DFT results

r2SCAN+rVV10 run on P [I41/amd, #141] finished: cell volume V (4 atoms) = 59.56 Å³, volume per atom = 14.89 Å³
r2SCAN run on ThNi2Zn3 [P6/mmm, #191] finished: conventional cell volume = 94.26 Å³, number of formula units Z = 1, volume per atom = 15.71 Å³
r2SCAN+D4 run on TaSe3 [P21/m, #11] finished: unit cell volume = 353.6 Å³, number of formula units Z = 4, volume per atom = 22.10 Å³
PBEsol run on BeZn4Se5 [R3m, #160] finished: cell volume V (hexagonal axes) = 638.0 Å³, number of atoms in the cell = 30
r2SCAN run on CsRbScInO4 [P2/m, #10] finished: cell volume = 127.2 Å³, number of formula units Z = 1
PBE run on BaCa2P2 [Cmc21] finished: conventional cell volume = 589.9 Å³, number of atoms in the cell = 20
PBE run on TiPtPd2Si4 [Pm, #6] finished: cell volume (8 atoms) = 122.3 Å³
HSE06 run on MnIrCoGe [F-43m, #216] finished: cell volume V (16 atoms) = 212.3 Å³
rev-vdW-DF2 run on ThIrBeSi2 [I4mm, #107] finished: cell volume (10 atoms) = 167.7 Å³
PET-OMat-S (machine-learned potential) run on Fe3Ni5 [Amm2] finished: volume of the unit cell (Z = 2) = 168.5 Å³, volume per atom = 10.53 Å³
r2SCAN+rVV10 run on AgCuReCl6 [R3, #146] finished: conventional cell volume (hexagonal axes) = 592.1 Å³, number of formula units Z = 3
PET-OMAD-S (machine-learned potential) run on CsCuHfN2 [P-4m2, #115] finished: unit cell volume (Z = 1) = 94.42 Å³, volume per atom = 18.88 Å³
r2SCAN run on Na2H8AsPO10 [Pm] finished: cell volume = 215.6 Å³, number of formula units Z = 1
HSE06 run on Zr2TaN3 [Immm] finished: conventional cell volume (Z = 2) = 136.3 Å³
PET-OMAD-S+D3(BJ) (machine-learned potential) run on 2H-CuInO2 [P63/mmc] finished: volume of the unit cell (8 atoms) = 107.1 Å³
r2SCAN run on Mg2CoNi3 [R-3m, #166] finished: volume of the conventional unit cell (hexagonal axes) = 234.5 Å³, number of atoms in the cell = 18
PET-OMat-S+D3(BJ) (machine-learned potential) run on Mo2WSe3Te3 [Cm, #8] finished: unit cell volume = 393.2 Å³, number of formula units Z = 2
SevenNet-l3i5 (machine-learned potential) run on FeIr2Ni [P4/mmm, #123] (remark: not the ground state) finished: unit-cell volume (Z = 1) = 50.78 Å³
r2SCAN+U run on FeGaRh2O6 [P-6m2, #187] finished: volume of the conventional unit cell (Z = 1) = 106.5 Å³
r2SCAN+rVV10 run on C16H10N4 [P21/c, #14] finished: cell volume V = 557.4 Å³, number of formula units Z = 2, volume per atom = 9.290 Å³
r2SCAN run on HfCu4Zn4 [I4/mmm, #139] finished: volume of the unit cell (18 atoms) = 247.3 Å³, volume per atom = 13.74 Å³
PBE run on LiVCl3 [P63/mmc, #194] finished: unit cell volume = 287.5 Å³, number of atoms in the cell = 10
EAM (force field) run on CuAuAg3 [C2/c, #15] finished: conventional cell volume = 320.8 Å³, number of atoms in the cell = 20
PBEsol run on PbSn2ZnSe2S2 [Cm] finished: unit-cell volume (16 atoms) = 409.2 Å³
r2SCAN run on Au2AgInSb [P3m1] finished: cell volume = 112.7 Å³, number of formula units Z = 1
PET-MAD-S 1.6 (machine-learned potential) run on In3Al3P5Bi [P3m1, #156] finished: cell volume = 295.1 Å³, number of formula units Z = 1
PBE run on MnNi8Sb [I41/a] finished: unit-cell volume (Z = 4) = 475.6 Å³, volume per atom = 11.89 Å³
SOGGA run on Ru2Pt [I4/mmm, #139] finished: unit cell volume (Z = 2) = 82.48 Å³
r2SCAN run on K2CuFeF6 [Fm-3m, #225] finished: volume of the conventional unit cell (Z = 4) = 548.8 Å³
HSE06 run on CoB [I41/amd, #141] finished: unit cell volume = 120.4 Å³, number of atoms in the cell = 16
r2SCAN+U run on K3CrO(CO3)2 [Cmmm, #65] finished: unit-cell volume (Z = 2) = 360.9 Å³, volume per atom = 13.88 Å³
r2SCAN+rVV10 run on Tl2MnCr2O6 [P21/c, #14] finished: cell volume (Z = 2) = 287.1 Å³